Computed values

Within r²SCAN, Ti5VAl2C4 [P3m1] is found to have a unit cell volume (12 atoms) of 148.0 Å³.

Zr2TiC3 [Immm] was studied in PET-OMAD-S (machine-learned potential), where its conventional cell volume equals 141.9 Å³, its number of formula units Z equals 2 and its volume per atom equals 11.83 Å³.

Within PET-OMAD-S (machine-learned potential), V2Se5 [I4/mmm] is found to have a cell volume V of 464.3 Å³ and a number of atoms in the cell of 14.

Within MACE-MPA-0 (machine-learned potential), Ti5Mo4Al [P4/mmm] is found to have a unit cell volume of 160.4 Å³ and a number of atoms in the cell of 10.

Within PET-OMat-S (machine-learned potential), PtMn [P4/mmm] (remark: doubtful: it relaxed to a cell whose proportions differ from the given one's by over 8%) is found to have a unit cell volume of 29.97 Å³ and a number of formula units Z of 1.

Within rev-vdW-DF2, WPI [P-6m2] is found to have a unit-cell volume of 122.1 Å³ and a number of atoms in the cell of 6.

ZrTi4Be5 [P4/mmm] was studied in r²SCAN, where its cell volume equals 131.8 Å³, its number of formula units Z equals 1 and its volume per atom equals 13.18 Å³.

Within RPBE, B2 ScCd [Pm-3m] is found to have a cell volume (2 atoms) of 46.22 Å³ and a volume per atom of 23.11 Å³.

Pd5Ge2Si3 [P4/mmm] was studied in GGA-PBEsol, where its conventional cell volume equals 146.2 Å³ and its number of formula units Z equals 1.

Within r²SCAN, PbGe4O9 [C2] is found to have a unit cell volume (Z = 2) of 358.7 Å³.

CeAlGeO [P4/nmm] was studied in r²SCAN, where its unit cell volume (8 atoms) equals 150.8 Å³.

1T-SnSe2 [P-3m1] was studied in DFT-LDA, where its cell volume V (Z = 1) equals 73.40 Å³.